Calculated properties

We ran r²SCAN on GaTi4MgN2 [P-6m2] and found that its occupation n_3d per Ti atom is 2.8, its occupied Ti 3d band centre relative to EF is -2.34 eV, its occupation n_4s per Ga atom is 1.2, its occupied Ga 4s band centre relative to EF is -6.31 eV, its occupation n_4p per Ga atom is 2.3 and its occupied Ga 4p band centre relative to EF is -2.94 eV.
When PaSbS4 [C2/m] is calculated with r2SCAN+rVV10, the occupation n_3p per S atom is 4.4 and the occupied S 3p band center relative to the valence band maximum is -2.40 eV.
We ran r²SCAN on InBaGe2 [Pnma] and found that its occupation n_5p per Ba atom is 6.0, its occupied Ba 5p band centre relative to EF is -13.73 eV, its occupation n_5s per In atom is 1.3, its occupied In 5s band centre relative to EF is -4.78 eV, its occupation n_5p per In atom is 1.8 and its occupied In 5p band centre relative to EF is -3.31 eV.
We ran r²SCAN on AgTi2N [R-3m] and found that its occupation n_3d per Ti atom is 2.7, its occupied Ti 3d band centre relative to EF is -2.36 eV, its occupation n_4d per Ag atom is 9.8, its occupied Ag 4d band centre relative to EF is -4.78 eV, its occupation n_2p per N atom is 4.1 and its occupied N 2p band centre relative to EF is -5.67 eV.
When BaZnFeF7 [P21/c] is calculated with r2SCAN+U, the occupation n_5p per Ba atom is 6.0, the occupied Ba 5p band center relative to the valence band maximum is -9.18 eV, the occupation n_3d per Zn atom is 10, the occupied Zn 3d band center relative to the valence band maximum is -2.82 eV, the occupation n_3d per Fe atom is 5.5 and the occupied Fe 3d band center relative to the valence band maximum is -5.40 eV.
We ran r²SCAN on MnY2Ge3 [Pmm2] and found that its occupation n_4p per Ge atom is 3.0 and its occupied Ge 4p band centre relative to EF is -3.45 eV.
When AcHF4 [Cmcm] is calculated with r²SCAN, the occupation n_2p per F atom is 5.6 and the occupied F 2p band center relative to the valence band maximum is -1.04 eV.
We ran r²SCAN on SnTiZr2O8 [P2] and found that its occupation n_5p per Sn atom is 0.8, its occupied Sn 5p band center relative to the valence band maximum is -3.79 eV, its occupation n_2p per O atom is 4.9 and its occupied O 2p band center relative to the valence band maximum is -2.04 eV.
When MgCa2BaTe4 [Cmcm] is calculated with r2SCAN+rVV10, the occupation n_5p per Ba atom is 6.0, the occupied Ba 5p band center relative to the valence band maximum is -13.26 eV, the occupation n_5s per Te atom is 1.9, the occupied Te 5s band center relative to the valence band maximum is -10.15 eV, the occupation n_5p per Te atom is 5.4 and the occupied Te 5p band center relative to the valence band maximum is -1.69 eV.
We ran r2SCAN+rVV10 on Cs3TiBr7 [P4/mbm] and found that its occupation n_5p per Cs atom is 6.0, its occupied Cs 5p band center relative to the valence band maximum is -6.74 eV, its occupation n_3d per Ti atom is 2.5, its occupation n_4p per Br atom is 5.5 and its occupied Br 4p band center relative to the valence band maximum is -1.45 eV.
When Sn3RhCo2 [Cmmm] is calculated with r²SCAN, the occupation n_3d per Co atom is 7.9, the occupied Co 3d band centre relative to EF is -1.96 eV, the occupation n_4d per Rh atom is 8.5, the occupied Rh 4d band centre relative to EF is -2.96 eV, the occupation n_5s per Sn atom is 1.4 and the occupied Sn 5s band centre relative to EF is -7.98 eV.
When Sc2BaO4 [Cmcm] is calculated with r²SCAN, the occupation n_5p per Ba atom is 5.9, the occupied Ba 5p band center relative to the valence band maximum is -10.33 eV, the occupation n_3d per Sc atom is 1.2, the occupied Sc 3d band center relative to the valence band maximum is -2.20 eV, the occupation n_2p per O atom is 5.1 and the occupied O 2p band center relative to the valence band maximum is -1.71 eV.
We ran r²SCAN on Sc2CoGa2 [C2/m] and found that its occupation n_3d per Sc atom is 1.8, its occupied Sc 3d band centre relative to EF is -1.71 eV, its occupation n_3d per Co atom is 7.9, its occupied Co 3d band centre relative to EF is -1.68 eV, its occupation n_4s per Ga atom is 1.2 and its occupied Ga 4s band centre relative to EF is -6.59 eV.
We ran r²SCAN on Zn3AgZr4 [P4/mmm] and found that its occupation n_4d per Zr atom is 3.4, its occupied Zr 4d band centre relative to EF is -1.55 eV, its occupation n_4d per Ag atom is 9.7, its occupied Ag 4d band centre relative to EF is -5.27 eV, its occupation n_3d per Zn atom is 9.9 and its occupied Zn 3d band centre relative to EF is -7.16 eV.
We ran r²SCAN on Pd3La3Ge8 [C2/m] and found that its occupation n_4s per Ge atom is 1.4, its occupied Ge 4s band centre relative to EF is -8.40 eV, its occupation n_4p per Ge atom is 2.6 and its occupied Ge 4p band centre relative to EF is -3.07 eV.
We ran r²SCAN on Rh7Hf4Ge6 [Im-3m] and found that its occupation n_5d per Hf atom is 2.9, its occupied Hf 5d band centre relative to EF is -3.44 eV, its occupation n_4d per Rh atom is 8.3, its occupied Rh 4d band centre relative to EF is -3.49 eV, its occupation n_4s per Ge atom is 1.3 and its occupied Ge 4s band centre relative to EF is -9.94 eV.
We ran r²SCAN on lanthanum(III) tungstate (La2W3O12) [C2/c] and found that its occupation n_2p per O atom is 4.8 and its occupied O 2p band center relative to the valence band maximum is -1.97 eV.
We ran r²SCAN on RuLaCa2Ba [P4/mmm] and found that its occupation n_4d per Ru atom is 7.8 and its occupied Ru 4d band centre relative to EF is -1.74 eV.
We ran r²SCAN on CaBe2Ge2-type Co2UP2 and found that its occupation n_6d per U atom is 3.1, its occupation n_5f per U atom is 3.0, its occupied U 5f band centre relative to EF is -0.99 eV, its occupation n_3d per Co atom is 7.9, its occupied Co 3d band centre relative to EF is -2.36 eV and its occupation n_3p per P atom is 3.5.
We ran r2SCAN+rVV10 on AgK2Sb [Cmcm] and found that its occupation n_5p per Sb atom is 4.5 and its occupied Sb 5p band center relative to the valence band maximum is -0.92 eV.
We ran r²SCAN on Al8Mn4Hf [I4/mmm] and found that its occupation n_5d per Hf atom is 3.1, its occupied Hf 5d band centre relative to EF is -2.28 eV, its occupation n_3d per Mn atom is 5.9, its occupied Mn 3d band centre relative to EF is -2.18 eV, its occupation n_3p per Al atom is 2.3 and its occupied Al 3p band centre relative to EF is -3.75 eV.
When PdTi2C [Cmcm] is calculated with r²SCAN, the occupation n_3d per Ti atom is 2.8, the occupied Ti 3d band centre relative to EF is -2.42 eV, the occupation n_4d per Pd atom is 9.3, the occupied Pd 4d band centre relative to EF is -3.42 eV, the occupation n_2p per C atom is 3.4 and the occupied C 2p band centre relative to EF is -3.50 eV.
We ran r²SCAN on Ni6Sr3Sb4P2 [Immm] and found that its occupation n_3p per P atom is 3.9 and its occupied P 3p band centre relative to EF is -4.75 eV.
We ran r²SCAN on Ti5Si3B [P63/mcm] and found that its occupation n_3d per Ti atom is 3.0, its occupied Ti 3d band centre relative to EF is -1.73 eV, its occupation n_3p per Si atom is 3.1, its occupied Si 3p band centre relative to EF is -2.89 eV, its occupation n_2p per B atom is 2.5 and its occupied B 2p band centre relative to EF is -2.65 eV.
When CuRhLaCa [Amm2] is calculated with r²SCAN, the occupation n_3d per Cu atom is 9.8 and the occupied Cu 3d band centre relative to EF is -3.10 eV.
When Al3Rh2V [P4/mmm] is calculated with r²SCAN, the occupation n_3d per V atom is 4.0, the occupied V 3d band centre relative to EF is -1.57 eV, the occupation n_4d per Rh atom is 8.5, the occupied Rh 4d band centre relative to EF is -3.43 eV, the occupation n_3p per Al atom is 2.1 and the occupied Al 3p band centre relative to EF is -4.20 eV.
When KAsS3 [P21] is calculated with r2SCAN+rVV10, the occupation n_3p per K atom is 6.0, the occupied K 3p band center relative to the valence band maximum is -13.15 eV, the occupation n_4s per As atom is 1.7, the occupied As 4s band center relative to the valence band maximum is -10.26 eV, the occupation n_4p per As atom is 2.9 and the occupation n_3p per S atom is 4.5.
When Zr2NiZn16 [R3m] is calculated with r²SCAN, the occupation n_4d per Zr atom is 3.8, the occupied Zr 4d band centre relative to EF is -1.86 eV, the occupation n_3d per Ni atom is 9.1, the occupied Ni 3d band centre relative to EF is -1.57 eV, the occupation n_3d per Zn atom is 10 and the occupied Zn 3d band centre relative to EF is -7.85 eV.
We ran r²SCAN on BiAl2Sr5 [I4/mcm] and found that its occupation n_3p per Al atom is 3.2, its occupied Al 3p band centre relative to EF is -1.09 eV, its occupation n_6s per Bi atom is 1.9, its occupied Bi 6s band centre relative to EF is -10.62 eV, its occupation n_6p per Bi atom is 4.9 and its occupied Bi 6p band centre relative to EF is -2.14 eV.
We ran r²SCAN on Pt3PdBa2Ge4 [P-4m2] and found that its occupation n_5p per Ba atom is 6.0, its occupied Ba 5p band centre relative to EF is -13.14 eV, its occupation n_4d per Pd atom is 9.3, its occupied Pd 4d band centre relative to EF is -3.34 eV, its occupation n_5d per Pt atom is 9.0 and its occupied Pt 5d band centre relative to EF is -3.50 eV.
When Au4LaCa3 [Im-3m] is calculated with r²SCAN, the occupation n_5d per La atom is 2.7, the occupied La 5d band centre relative to EF is -2.54 eV, the occupation n_4f per La atom is 0.2, the occupied La 4f band centre relative to EF is -2.36 eV, the occupation n_5d per Au atom is 9.7 and the occupied Au 5d band centre relative to EF is -4.79 eV.
We ran r²SCAN on Au3Pt2Pd3 [Immm] and found that its occupation n_4d per Pd atom is 9.4, its occupied Pd 4d band centre relative to EF is -2.20 eV, its occupation n_5d per Pt atom is 9.0, its occupied Pt 5d band centre relative to EF is -2.67 eV, its occupation n_5d per Au atom is 9.7 and its occupied Au 5d band centre relative to EF is -4.01 eV.